Calculated properties

Formula  Space group  System  observed  Method  Result
ordered ZnTe0.75Se0.25  P-43m  -  -  PET-OMAD-S (machine-learned potential)  Voigt–Reuss–Hill shear modulus 23.87 GPa; aggregate Young's modulus Y (VRH) 62.03 GPa; max. Γ phonon freq. (computed cell) 190.6 cm⁻¹; formation energy referenced to the F-43m phases of ZnSe and ZnTe 15.88 meV atom⁻¹; Poisson's ratio (Voigt–Reuss–Hill average) 0.299; polycrystalline longitudinal elastic wave velocity vl 3.839 km/s
monoclinic ZrO2  P21/c  at 12 GPa  ZrO2 (monoclinic, P21/c) at ambient pressure: shear modulus = 97 GPa (polycrystal, extrapolated to zero porosity), Young's modulus = 241 GPa, Poisson's ratio = 0.3 (ceramic); ZrO2 (phase not stated) at ambient pressure: longitudinal speed of sound = 7020 m/s (ceramic, sample density 5.70 g/cm3), transverse speed of sound = 3660 m/s (ceramic, sample density 5.70 g/cm3)  PET-OMAD-S (machine-learned potential)  Voigt–Reuss–Hill shear modulus 98.14 GPa; aggregate Young's modulus Y (VRH) 249.2 GPa; Poisson's ratio (Voigt–Reuss–Hill average) 0.269; polycrystalline longitudinal elastic wave velocity vl 6.972 km/s; polycrystalline transverse sound velocity 3.917 km/s; Debye temperature ΘD from the average sound velocity 589.6 K
HgMnTe2  P-3m1  -  -  PET-OMat-S (machine-learned potential)  Voigt–Reuss–Hill shear modulus 4.75 GPa; aggregate Young's modulus Y (VRH) 12.32 GPa; elastic constant C11 31.41 GPa; elastic constant C12 3.91 GPa; elastic constant C13 6.58 GPa; elastic constant C33 8.89 GPa
half-Heusler ScPtSb  F-43m  -  -  DFT (PBEsol)  Voigt–Reuss–Hill shear modulus 58.69 GPa; aggregate Young's modulus Y (VRH) 152.3 GPa; elastic constant C11 188.8 GPa; elastic constant C12 93.24 GPa; elastic constant C44 67.36 GPa